Calculated properties

Q: What does r2SCAN+rVV10 give for Mo2MnS2Se4 (P3m1) (remark: not the ground state; doubtful)?
A: The volume of the conventional unit cell is 183.9 Å³ and the number of formula units Z is 1.

Q: What does r2SCAN give for Al2Mn3Zr (P4/mmm, No. 123)?
A: The volume of the conventional unit cell is 94.31 Å³ and the number of formula units Z is 1.

Q: What does r2SCAN give for IrPr2Zr (P4/nmm, No. 129)?
A: The volume of the conventional unit cell is 225.9 Å³ and the number of atoms in the cell is 8.

Q: What does r2SCAN give for AgCsMgSe2 (Cmme, No. 67)?
A: The volume of the conventional unit cell is 610.9 Å³ and the number of atoms in the cell is 20.

Q: What does PBEsol give for GdLaO3 (P3m1, No. 156)?
A: The volume of the conventional unit cell (Z = 1) is 74.58 Å³.

Q: What does rev-vdW-DF2 give for TlCa2SbTe4 (Cmmm)?
A: The volume of the conventional unit cell (16 atoms) is 526.9 Å³.

Task: estimate the r2SCAN result for CaSiSr (P-62m, No. 189).
Answer: volume of the conventional unit cell (9 atoms) 273.8 Å³

Task: estimate the PBEsol result for CFeMoSi2Y2 (Cm, No. 8).
Answer: volume of the conventional unit cell (Z = 2) 225.1 Å³ and volume per atom 16.08 Å³

Q: What does MACE-MPA-0 (machine-learned potential) give for RhAuSn2 (P-3m1)?
A: The volume of the conventional unit cell (4 atoms) is 85.07 Å³ and the volume per atom is 21.27 Å³.

Q: What does PET-MAD-S 1.6 (machine-learned potential) give for Al5As8Ga3 (P3m1, No. 156)?
A: The volume of the conventional unit cell (16 atoms) is 366.5 Å³ and the volume per atom is 22.91 Å³.

Q: What does r2SCAN give for BaSr2CaZn (P4/mmm)?
A: The volume of the conventional unit cell (5 atoms) is 241.8 Å³ and the volume per atom is 48.36 Å³.

Q: What does SOGGA give for Au2Y3 (Cmmm, No. 65)?
A: The volume of the conventional unit cell (10 atoms) is 253.7 Å³ and the volume per atom is 25.37 Å³.

Q: What does rVV10 give for V2NbCN2 (Pm)?
A: The volume of the conventional unit cell is 63.69 Å³ and the number of atoms in the cell is 6.

Task: estimate the r2SCAN+rVV10 result for AgAuSe3Si (P21/c, No. 14).
Answer: volume of the conventional unit cell (Z = 4) 626.2 Å³ and volume per atom 26.09 Å³

Q: What does PBE+U give for Ag2FeO4Si (Pc, No. 7)?
A: The volume of the conventional unit cell (Z = 2) is 221.0 Å³.

Task: estimate the PBEsol result for Ge2HfSiTi2Zr3 (Amm2, No. 38).
Answer: volume of the conventional unit cell 325.0 Å³ and number of atoms in the cell 18

Task: estimate the PBEsol result for Cu2KNaSe2 (P-3m1, No. 164).
Answer: volume of the conventional unit cell 129.7 Å³ and number of formula units Z 1

Q: What does r2SCAN give for Al3Mo2 (P4/m, No. 83)?
A: The volume of the conventional unit cell (Z = 2) is 151.0 Å³.

Task: estimate the PBEsol result for Fe4MoSc (F-43m, No. 216).
Answer: volume of the conventional unit cell 301.0 Å³, number of formula units Z 4 and volume per atom 12.54 Å³

Task: estimate the r2SCAN result for Ca(O2)2 (calcium superoxide) (P42/mnm, No. 136).
Answer: volume of the conventional unit cell (10 atoms) 150.3 Å³

Task: estimate the GFN1-xTB (tight binding) result for B7N5P2 (R3m, No. 160).
Answer: volume of the conventional unit cell (hexagonal axes, Z = 3) 316.7 Å³

Q: What does r2SCAN+U+rVV10 give for O2PbTi (C2/m, No. 12)?
A: The volume of the conventional unit cell is 2624 Å³, the number of atoms in the cell is 160 and the volume per atom is 16.40 Å³.

Q: What does PBE give for Ba2O6PbSn (P4/mmm, No. 123)?
A: The volume of the conventional unit cell (Z = 1) is 155.1 Å³ and the volume per atom is 15.51 Å³.

Q: What does PBEsol give for BaPdSiZn2 (I4mm, No. 107)?
A: The volume of the conventional unit cell (10 atoms) is 199.7 Å³.

Q: What does optB88-vdW give for YPt3Ge (P4mm)?
A: The volume of the conventional unit cell is 95.70 Å³ and the number of atoms in the cell is 5.

Q: What does PBEsol give for CoRu7 (Fm-3m, No. 225)?
A: The volume of the conventional unit cell is 416.1 Å³ and the number of formula units Z is 4.

Task: estimate the SevenNet-l3i5 (machine-learned potential) result for Ta2C (ditantalum carbide) (Pnma, No. 62).
Answer: volume of the conventional unit cell 168.7 Å³, number of formula units Z 4 and volume per atom 14.06 Å³

Q: What does PBE give for Ga3In (Pmmm, No. 47)?
A: The volume of the conventional unit cell (4 atoms) is 84.10 Å³.

Task: estimate the PBE+D3(BJ) result for LaLiOS (P4/nmm, No. 129).
Answer: volume of the conventional unit cell 135.6 Å³ and number of atoms in the cell 8

Task: estimate the r2SCAN result for PRhSb (P21/c, No. 14).
Answer: volume of the conventional unit cell (Z = 4) 221.9 Å³

Task: estimate the rev-vdW-DF2 result for NbRuTi3 (R3m, No. 160).
Answer: volume of the conventional unit cell (hexagonal axes) 240.0 Å³ and number of atoms in the cell 15

Task: estimate the PET-OMat-S (machine-learned potential) result for Ge5IrTi2 (C222, No. 21).
Answer: volume of the conventional unit cell (16 atoms) 254.3 Å³